Computed values

Li4CuCo5O12 [C2/m] was studied in r²SCAN+U (remark: One compound that might be among its lowest competing phases, Cu5Co19O32 (structure by analogy, space group R3m, with 56 atoms in its primitive cell), went uncalculated, so the energy above the hull may be too low), where its E_hull equals 67 meV atom⁻¹.
C₆H₉ClN₂O₆P₂ [P1̄, #2] was studied in r²SCAN+rVV10, where its E_hull equals 221 meV atom⁻¹, its E_coh equals 4.71 eV atom⁻¹ and its theoretical density equals 1.93 g/cc.
Within DFT (r2SCAN), KBeScSe₃ [Cmcm, #63] is found to have an E_hull of 6 meV atom⁻¹, an E_coh of 4.27 eV atom⁻¹ and a theoretical density of 3.77 g/cc.
Within DFT (r2SCAN), Ti₂O(PO₄)₂ [P1̄, #2] is found to have an E_hull of 34 meV atom⁻¹, an E_coh of 6.02 eV atom⁻¹ and a theoretical density of 2.52 g/cc.
Within r²SCAN+U, Ba2Nd2Fe4O11 [Cmmm] (remark: 4f levels left out) is found to have an E_hull of 2 meV atom⁻¹, a theoretical density of 6.57 g/cc and a net magnetisation without the 4f contribution of 0.00 μB per formula unit.
Within r²SCAN+rVV10, PuI₃ [Cmcm, #63] is found to have an E_hull of 0.0 meV atom⁻¹, an E_coh of 3.44 eV atom⁻¹, a theoretical density of 6.93 g/cc and a DFT+SOC formation energy of -1.382 eV atom⁻¹. Measurements on it find a density of 6.92 g/cm³ and a formation enthalpy of -130 kcal/mol (298 K).
Within r²SCAN+rVV10, CsSr2PuCl8 [Pmmm] is found to have an E_hull of 70 meV atom⁻¹, an E_coh of 4.21 eV atom⁻¹, a theoretical density of 3.90 g/cc and a DFT+SOC formation energy of -2.628 eV atom⁻¹.
Within r²SCAN+rVV10, GaIBr [P1, #1] is found to have an E_hull of 10 meV atom⁻¹, an E_coh of 2.65 eV atom⁻¹, a theoretical density of 4.18 g/cc and a DFT+SOC formation energy of -0.650 eV atom⁻¹.
RbNiI₃ [P6₃/mmc, #194] was studied in r²SCAN+U+rVV10, where its E_hull equals 26 meV atom⁻¹, its theoretical density equals 4.88 g/cc and its DFT+SOC formation energy equals -0.813 eV atom⁻¹.
Within r²SCAN+U, Ba₂LaMoO₆ [C2/m, #12] is found to have an E_hull of 16 meV atom⁻¹ and a theoretical density of 6.29 g/cc.
Within DFT (r2SCAN), Cs₄ThMo₄O₁₆ [P2/c, #13] is found to have an E_hull of 0.0 meV atom⁻¹, an E_coh of 5.57 eV atom⁻¹, a theoretical density of 4.79 g/cc and a DFT+SOC formation energy of -2.501 eV atom⁻¹.
AcFeO₃ [Pm3̄m, #221] was studied in r²SCAN+U, where its E_hull equals 9 meV atom⁻¹, its theoretical density equals 8.71 g/cc and its DFT+SOC formation energy equals -2.834 eV atom⁻¹.
Cr2S3 [P21/m] was studied in DFT (r2SCAN), where its E_hull equals 13 meV atom⁻¹, its E_coh equals 4.20 eV atom⁻¹ and its theoretical density equals 3.79 g/cc. Experimentally, Cr2S3 (phase not stated) has a cohesive energy of 4.05 eV per atom (heats of formation) and a density of 3.77 g/cm³ (292 K).
Na₂Ag₂NiCl₆ [C2/m, #12] was studied in r²SCAN+U+rVV10, where its E_hull equals 40 meV atom⁻¹ and its theoretical density equals 3.78 g/cc.
C₇H₈BrCuNO [P1̄, #2] was studied in r²SCAN+rVV10, where its E_hull equals 221 meV atom⁻¹, its E_coh equals 4.69 eV atom⁻¹ and its theoretical density equals 2.28 g/cc.
Ag5AuF4 [Cm] was studied in DFT (r2SCAN), where its E_hull equals 36 meV atom⁻¹, its E_coh equals 3.05 eV atom⁻¹, its theoretical density equals 8.35 g/cc and its DFT+SOC formation energy equals -0.914 eV atom⁻¹.